SrYCuTe2S (space group Cmcm) was studied in r²SCAN+rVV10, where its energy above hull equals 25 meV/atom, its cohesive energy equals 4.67 eV/atom, its density equals 5.59 g/cm³ and its formation energy with spin-orbit coupling equals -1.581 eV/atom.

Ti$_{2}$GaGe$_{3}$ (space group Amm2, No. 38) was studied in anisotropic Eliashberg theory in r²SCAN, where its superconducting temperature by anisotropic Eliashberg theory in r2SCAN, with any correction for spin-orbit coupling equals 0.0 K.

CsLiCu2Cl4 (space group I222) was studied in HSE, where its computed band gap equals 3.96 eV.

Co$_{4}$CeB (space group P6/mmm, hexagonal) was studied in r²SCAN, where its states at the Fermi level per eV per atom of its element (Ce 5d) equals 0.52, its states at the Fermi level per eV per atom of its element (Ce 4f) equals 1.17, its states at the Fermi level per eV per atom of its element (Co 3d) equals 0.70 and its states at the Fermi level per eV per atom of its element (B 2p) equals 0.20.

Ag$_{7}$Zn$_{2}$In$_{2}$ (space group Imm2, No. 44) was studied in r²SCAN, where its volume equals 18.1 Å³/atom.

Measurements on unstrained Be5Fe (phase not stated) find a density of 3.289 g/cm³ (X-ray density). Within GGA-PBEsol, Be$_{5}$Fe (space group F$\bar{4}$3m, No. 216) (under uniaxial strain of +3% in the [001] direction) is found to have a density of 3.389 g/cm³, a mean distance to the nearest neighbour of 2.150 Å, a shortest distance from Be to its first shell of neighbours of 2.028 Å, a longest distance from Be to its first shell of neighbours of 2.523 Å and a mean transverse strain of -0.556 %.

TbTaO4 (space group C2/c) was studied in r²SCAN, where its isochoric specific heat at 298 K equals 0.281 J/(g K).

N on the S site in CdInAsS (space group R3m, No. 160) (in the growth environment that most promotes this defect) was studied in r²SCAN+rVV10 with HSE06 band edges, where its formation energy with Fermi level at valence band top (charge 0) equals 2.68 eV and its formation energy with Fermi level at valence band top (charge -1) equals 2.72 eV.

Tl$_{2}$SeCl$_{2}$F$_{4}$ (space group I4/mmm, No. 139) was studied in HSE, where its computed band gap equals 3.53 eV.

ordered Cs$_{0.5}$Li$_{0.5}$Cl (space group C2/c, No. 15) (calculated at 300 K) was studied in r²SCAN+rVV10, where its median free path (heat carriers) equals 8.6 nm, its median speed (heat carriers) equals 1.5 km/s and its median lifetime (heat carriers) equals 4.9 ps.

Electrons in MgZn2N2 (space group P-3m1) was studied in HSE06 + SOC, where its Seebeck coefficient at 300 K (doping 1e+18 per cm³) equals -251 μV/K, its Seebeck coefficient at 300 K (doping 1e+19 per cm³) equals -92 μV/K and its Seebeck coefficient at 300 K (doping 1e+20 per cm³) equals -25 μV/K.

tristrontium silicate (space group I4/mcm, No. 140) was studied in r²SCAN, where its bulk modulus equals 95 GPa.

Al (space group Fm-3m) (+1.12% shear strain between [001] and [110]) was studied in SevenNet-0 (machine-learned potential), where its energy relative to the unstrained cell equals 0.155 meV/atom and its shear stress equals 0.269 GPa.

zirconium trichloride (space group P6$_{3}$/mcm, No. 193) was studied in HSEsol, where its computed band gap equals 1.06 eV.

SrCo$_{4}$Si$_{6}$ (space group I$\bar{4}$2m, No. 121) was studied in r²SCAN, where its resistivity times mean free path along worst axis equals 57.3 ×10⁻¹⁶ Ω m².

InAl$_{2}$P$_{2}$Sb (space group Imm2, No. 44) was studied in PET-OMAD-S (machine-learned potential), where its elastic Debye temperature equals 311.4 K.